Simulation summary

- Ca$_3$Ga$_2$P$_4$ (C2/c, #15), V$_{\mathrm{P}}$ defect, Wyckoff site 8f, x = 0.15, y = 0.09, z = 0.94: DFT-HSE06 (remark: further charges may be stable) ε(0/+1) − E$_v$ 0.84 eV, E$_c$ − ε(0/+1) 0.84 eV, ε(−1/0) − E$_v$ 0.90 eV, E$_c$ − ε(−1/0) 0.79 eV
- ferroelectric orthorhombic hafnium oxide, Sc$_{\mathrm{Hf}}$ defect: r2SCAN with HSE06 band edges ε(−1/0) − E$_v$ 0.92 eV, E$_c$ − ε(−1/0) 5.17 eV
- ordered Hf$_{0.875}$Ti$_{0.125}$O$_2$ (P1, #1), V$_{\mathrm{O}}$ defect, position 1a, x/a = 0.36, y/b = 0.12, z/c = 0.3: DD-RSH-CAM (remark: further charges may be stable) ε(+1/+2) − E$_v$ 4.26 eV, E$_c$ − ε(+1/+2) 1.67 eV, ε(0/+1) − E$_v$ 4.39 eV, E$_c$ − ε(0/+1) 1.54 eV
- IGZO (InGaZnO$_4$) (P2/m, #10), (N$_{\mathrm{O}}$–Mg$_{\mathrm{Zn}}$) defect complex, chemically ordered alloy: PBE0 ε(−1/0) − E$_v$ 2.43 eV
- 4H-silicon carbide (P6$_3$mc, #186), Sr$_{\mathrm{Si}}$ defect, position 2a, x/a = 0, y/b = 0, z/c = 0: r2SCAN with HSE06 band edges (remark: further charges may be stable) ε(0/+1) − E$_v$ 1.00 eV, E$_c$ − ε(0/+1) 2.14 eV, ε(−1/0) − E$_v$ 1.45 eV, E$_c$ − ε(−1/0) 1.69 eV, ε(−2/−1) − E$_v$ 1.94 eV, E$_c$ − ε(−2/−1) 1.20 eV
- Sr$_3$ZnPdO$_6$ (R$\bar{3}$c, #167), V$_{\mathrm{Zn}}$ defect: DD-RSH-CAM ε(+1/+2) − E$_v$ 1.15 eV, E$_c$ − ε(+1/+2) 4.18 eV, ε(−2/−1) − E$_v$ 2.06 eV, E$_c$ − ε(−2/−1) 3.26 eV
- Sr3ZnPtO6 (R-3c), N on O's site: DFT-HSE06 ε(0/+1) − E$_v$ 0.64 eV, E$_c$ − ε(0/+1) 3.76 eV, ε(−1/0) − E$_v$ 1.79 eV, E$_c$ − ε(−1/0) 2.60 eV
- ordered Cd$_{0.8}$Zn$_{0.2}$Te (R3m, #160), Al$_{\mathrm{Zn}}$ defect: r2SCAN+rVV10 with HSE06 band edges ε(0/+1) − E$_v$ 1.56 eV, E$_c$ − ε(0/+1) 0.01 eV
- NdSF (P4/nmm, #129), P$_{\mathrm{S}}$ defect: DFT-HSE06 (remark: 4f levels left out) ε(+1/+3) − E$_v$ 0.87 eV, E$_c$ − ε(+1/+3) 1.29 eV, ε(−1/+1) − E$_v$ 1.48 eV, E$_c$ − ε(−1/+1) 0.68 eV
- Ag2Ta4O11 (R-3c), interstitial H: DD-RSH-CAM ε(−1/+1) − E$_v$ 4.23 eV, E$_c$ − ε(−1/+1) 0.87 eV
- Bi$_3$(TeO$_6$)(BO$_3$) (P6$_3$, #173), V$_{\mathrm{B}}$ defect: r2SCAN with HSE06 band edges ε(+1/+2) − E$_v$ 0.81 eV, E$_c$ − ε(+1/+2) 3.22 eV, ε(−1/+1) − E$_v$ 1.47 eV, E$_c$ − ε(−1/+1) 2.56 eV, ε(−3/−1) − E$_v$ 1.53 eV, E$_c$ − ε(−3/−1) 2.50 eV
- CH$_{10}$AlFN$_2$O$_6$P$_2$ (Cmcm, #63), Cl$_{\mathrm{O}}$ defect, Wyckoff position 8g (0.17, 0.61, 0.25): r2SCAN+rVV10 with HSE06 band edges ε(−1/+1) − E$_v$ 4.39 eV, E$_c$ − ε(−1/+1) 2.95 eV
- wurtzite gallium nitride, (V$_{\mathrm{N}}$–Mn$_{\mathrm{Ga}}$) defect complex: DFT-HSE06 ε(+2/+3) − E$_v$ 0.38 eV, E$_c$ − ε(+2/+3) 2.81 eV, ε(+1/+2) − E$_v$ 0.63 eV, E$_c$ − ε(+1/+2) 2.56 eV, ε(0/+1) − E$_v$ 0.82 eV, E$_c$ − ε(0/+1) 2.38 eV
- Sr$_3$Al$_3$Ge$_2$SbO$_{14}$ (P321, #150), N$_{\mathrm{O}}$ defect, Wyckoff position 6g (0.16, 0.7, 0.33): DFT-HSE06 ε(+1/+2) − E$_v$ 1.25 eV, E$_c$ − ε(+1/+2) 4.22 eV, ε(0/+1) − E$_v$ 1.48 eV, E$_c$ − ε(0/+1) 3.99 eV, ε(−1/0) − E$_v$ 2.56 eV, E$_c$ − ε(−1/0) 2.90 eV
- CdInAsS (R3m, #160), Y$_{\mathrm{Cd}}$ defect: r2SCAN+rVV10 with HSE06 band edges ε(0/+1) − E$_v$ 0.91 eV, E$_c$ − ε(0/+1) 0.01 eV
- CuAlGeS4 (I-4), F on S's site: r2SCAN with HSE06 band edges ε(0/+1) − E$_v$ 1.18 eV, E$_c$ − ε(0/+1) 1.80 eV, ε(−1/0) − E$_v$ 1.56 eV, E$_c$ − ε(−1/0) 1.41 eV
- ordered BaZr$_{0.5}$Ti$_{0.5}$O$_3$ (Fm$\bar{3}$m, #225), Mn$_{\mathrm{Zr}}$ defect: r2SCAN with HSE06 band edges (remark: further charges may be stable) ε(+2/+3) − E$_v$ 0.78 eV, E$_c$ − ε(+2/+3) 3.09 eV, ε(0/+2) − E$_v$ 1.08 eV, E$_c$ − ε(0/+2) 2.79 eV, ε(−1/0) − E$_v$ 2.29 eV, E$_c$ − ε(−1/0) 1.57 eV
- V$_2$O$_3$(SeO$_3$)$_2$ (P2$_1$/c, #14), Li$_{\mathrm{i}}$ defect: r2SCAN+rVV10 with HSE06 band edges (remark: further charges may be stable) ε(0/+1) − E$_v$ 2.51 eV, E$_c$ − ε(0/+1) 0.79 eV
- wurtzite-stannite Cu$_2$MgSiSe$_4$, Cr$_{\mathrm{Mg}}$ defect: DD-RSH-CAM ε(−1/0) − E$_v$ 2.20 eV, E$_c$ − ε(−1/0) 0.71 eV
- PdGeSeS2 (C2/m), Ni on Pd's site: r2SCAN+rVV10 with HSE06 band edges ε(0/+1) − E$_v$ 0.16 eV, E$_c$ − ε(0/+1) 1.89 eV
- monoclinic Cu$_2$SiS$_3$, N$_{\mathrm{S}}$ defect, position 4a, x/a = 0.39, y/b = 0.08, z/c = 0.14: DFT-HSE06 ε(−1/0) − E$_v$ 0.13 eV, E$_c$ − ε(−1/0) 2.33 eV
- Ca$_2$Al$_2$Sn$_2$O$_9$ (Pbcn, #60), V$_{\mathrm{O}}$ defect, Wyckoff position 8d at (0.01, 0.23, 0.93): DD-RSH-CAM (remark: further charges may be stable) ε(0/+2) − E$_v$ 4.56 eV, E$_c$ − ε(0/+2) 2.10 eV
- zinc silicate-II, O$_{\mathrm{i}}$ defect: r2SCAN with HSE06 band edges (remark: further charges may be stable) ε(0/+1) − E$_v$ 1.38 eV, E$_c$ − ε(0/+1) 3.36 eV, ε(−2/0) − E$_v$ 3.23 eV, E$_c$ − ε(−2/0) 1.50 eV
- AgCuCdSnSe$_4$ (I$\bar{4}$, #82), Gd$_{\mathrm{Cd}}$ defect: DFT-HSE06 (remark: 4f levels left out) ε(0/+1) − E$_v$ 0.61 eV, E$_c$ − ε(0/+1) 0.00 eV